W2CO (space group Cc) by PBE => volume of the conventional unit cell 343.2 Å³, number of atoms in the cell 32
AlNiCo₂NbTi (space group C2/m, no. 12) by HSE06 => volume of the conventional unit cell 307.1 Å³, number of formula units Z 4, volume per atom 12.79 Å³
NiFe (space group R-3m) by revPBE => volume of the conventional unit cell (hexagonal axes) 70.21 Å³, number of formula units Z 3
HfZrTiN3 (space group Imm2) by PBEsol => volume of the conventional unit cell 130.8 Å³, number of formula units Z 2, volume per atom 10.90 Å³
Al₃Pt₂Ir₄Zr (space group P4/mmm, no. 123) by r2SCAN => volume of the conventional unit cell 290.0 Å³, number of atoms in the cell 20
Mg₂GeSiN₄ (space group Pc, no. 7) by PBE+D3 => volume of the conventional unit cell 183.4 Å³, number of atoms in the cell 16, volume per atom 11.46 Å³
Ti₂HfS₆ (space group P-31m, no. 162) by r2SCAN+D3(BJ) => volume of the conventional unit cell 181.7 Å³, number of atoms in the cell 9
Si₂CGe (space group P-4m2, no. 115) by PBEsol => volume of the conventional unit cell 59.55 Å³, number of formula units Z 1, volume per atom 14.89 Å³
half-Heusler SnNiTi (space group F-43m, no. 216) by rSCAN => volume of the conventional unit cell 205.0 Å³, number of formula units Z 4
CuK₂O₂ (space group Immm, no. 71) by r2SCAN => volume of the conventional unit cell (10 atoms) 152.5 Å³
GaRu₂SrAs (space group I4mm, no. 107) by PET-OMat-S (machine-learned potential) => volume of the conventional unit cell (10 atoms) 198.4 Å³, volume per atom 19.84 Å³
GaZnTiMg (space group Pmmm, no. 47) by r2SCAN => volume of the conventional unit cell (4 atoms) 64.28 Å³, volume per atom 16.07 Å³
RuTaGe (space group P-6m2, no. 187) by GAM => volume of the conventional unit cell 45.71 Å³, number of atoms in the cell 3
Ru₃As₂P₁₀ (space group P1, no. 1) by HSE06 => volume of the conventional unit cell 238.9 Å³, number of atoms in the cell 15, volume per atom 15.93 Å³
GaNi₂Pt (space group P4/mmm, no. 123) by TM => volume of the conventional unit cell 49.37 Å³, number of formula units Z 1
AlCuTeS (space group I2₁2₁2₁, no. 24) by r2SCAN+rVV10 => volume of the conventional unit cell (Z = 4) 357.4 Å³
Ga₅N₂As₂Sb (space group Cm, no. 8) by PET-OMAD-S (machine-learned potential) => volume of the conventional unit cell (20 atoms) 363.9 Å³
In₂Ti₄C₃ (space group P-3m1, no. 164) by r2SCAN => volume of the conventional unit cell (Z = 1) 124.1 Å³
CaPbNb2O6 (space group P4/mmm) by PBEsol => volume of the conventional unit cell 128.7 Å³, number of formula units Z 1, volume per atom 12.87 Å³
orthorhombic MgSiN₂ (space group Pna2₁, no. 33) by HSE06 => volume of the conventional unit cell 169.1 Å³, number of formula units Z 4
SnSi₃ (space group Pmmn, no. 59) by PBEsol => volume of the conventional unit cell 185.8 Å³, number of formula units Z 2, volume per atom 23.22 Å³
InAuS₂ (space group Ibam, no. 72) by r2SCAN+rVV10 => volume of the conventional unit cell 380.8 Å³, number of formula units Z 4
NbZr₂HfSi₄ (space group Pmmm, no. 47) by PET-MAD-S 1.6 (machine-learned potential) => volume of the conventional unit cell 139.9 Å³, number of formula units Z 1
Mo2InGaO6 (space group Pm) by HSE12s => volume of the conventional unit cell 130.5 Å³, number of formula units Z 1